Simulation summary

When CrGe2 (Fmmm) is calculated with GGA-PBEsol (remark: doubtful: it relaxed to a cell whose proportions differ from the given one's by over 8%), the unit cell volume (Z = 4) is 161.6 Å³ and the volume per atom is 13.46 Å³.
We ran MACE-MPA-0 (machine-learned potential) on PbAgBr3 (Pm) and found that its unit cell volume (5 atoms) is 193.2 Å³.
When SnV4N2O (P-6m2) is calculated with GGA-PBEsol, the unit cell volume (Z = 1) is 87.02 Å³ and the volume per atom is 10.88 Å³.
When Al2RhRu3Ti2 (I-4m2) is calculated with AM05, the unit cell volume (Z = 2) is 217.4 Å³.
We ran PET-OMAD-S (machine-learned potential) on Mg4SnGeSi2N8 (P1) and found that its unit cell volume is 187.6 Å³ and its number of atoms in the cell is 16.
We ran r²SCAN+rVV10 on AlNi2Se4 (P-3m1) and found that its unit cell volume (Z = 2) is 270.5 Å³.
We ran r²SCAN on Cr2HgO4 (I41/amd) and found that its unit cell volume (28 atoms) is 327.1 Å³ and its volume per atom is 11.68 Å³.
We ran r²SCAN on WHg2O4 (C2/c) and found that its unit cell volume is 458.9 Å³, its number of atoms in the cell is 28 and its volume per atom is 16.39 Å³.
When CaSO3 (Ama2) is calculated with r²SCAN, the unit cell volume is 279.2 Å³ and the number of atoms in the cell is 20.
We ran r²SCAN on Ga2S3 (Cmc21) and found that its unit cell volume (20 atoms) is 444.4 Å³.
When AgCu (P21/m) is calculated with r²SCAN, the unit cell volume is 115.7 Å³, the number of formula units Z is 4 and the volume per atom is 14.46 Å³.
We ran r²SCAN on Al2CoTi3C (Fd-3m) and found that its unit cell volume is 1473 Å³ and its number of atoms in the cell is 112.
When Al2KCsO4 (Pbca) is calculated with r²SCAN+rVV10, the unit cell volume is 986.2 Å³ and the number of atoms in the cell is 64.
When TaVSiC3 (P3m1) is calculated with GGA-PBEsol, the unit cell volume is 70.92 Å³ and the number of atoms in the cell is 6.
When KFeGe2O6 (Fdd2) is calculated with r²SCAN+U, the unit cell volume is 1382 Å³, the number of atoms in the cell is 80 and the volume per atom is 17.28 Å³.
When MgS (P63/mmc) is calculated with r²SCAN, the unit cell volume is 84.44 Å³, the number of atoms in the cell is 4 and the volume per atom is 21.11 Å³.
When Ti5C2N3 (Immm) is calculated with MACE-MPA-0 (machine-learned potential), the unit cell volume (20 atoms) is 195.8 Å³.
When 1T-ZrS2 is calculated with vdW-DF3-opt2, the unit cell volume is 66.69 Å³ and the number of atoms in the cell is 3.
We ran r²SCAN on Sc4In3Al (P4/mmm) and found that its unit cell volume is 172.2 Å³ and its number of formula units Z is 1.
When Ge3C (P-4m2) is calculated with GGA-PBE, the unit cell volume (4 atoms) is 70.02 Å³.
We ran r²SCAN on Al3Mo2 (I4/mmm) and found that its unit cell volume (Z = 2) is 152.6 Å³.
We ran r²SCAN+SOC on RhTiSi (Pnma) and found that its unit cell volume (12 atoms) is 171.9 Å³.
We ran GGA-PBEsol on Zn4HgSTe4 (I-4) and found that its unit cell volume is 539.4 Å³ and its number of atoms in the cell is 20.
When LiSr2B5O10 (P21/m) is calculated with r²SCAN, the unit cell volume is 384.8 Å³ and the number of formula units Z is 2.
When B2 AlCo (Pm-3m) is calculated with r²SCAN+rVV10, the unit cell volume is 22.34 Å³, the number of formula units Z is 1 and the volume per atom is 11.17 Å³.
When θ-CuAl2 (I4/mcm) is calculated with EAM (force field), the unit cell volume is 176.6 Å³ and the number of atoms in the cell is 12.
We ran GGA-PBEsol on Ti3NiS6 (R3m) and found that its unit cell volume (hexagonal axes) is 2060 Å³ and its number of atoms in the cell is 120.
When PtBi2O6 (P42/mnm) is calculated with r²SCAN+rVV10, the unit cell volume is 246.1 Å³, the number of formula units Z is 2 and the volume per atom is 13.67 Å³.
We ran r²SCAN on ScLiTe2 (Pmma) and found that its unit cell volume is 209.4 Å³, its number of atoms in the cell is 8 and its volume per atom is 26.17 Å³.
We ran GGA-PBE on rock-salt VC (Fm-3m) and found that its unit cell volume is 71.66 Å³ and its number of atoms in the cell is 8.
When Y2BeO4 (Pnma) is calculated with r²SCAN, the unit cell volume is 363.4 Å³ and the number of atoms in the cell is 28.
When AlGa2As3 (I-4m2) is calculated with GGA-PBEsol, the unit cell volume is 273.3 Å³ and the number of formula units Z is 2.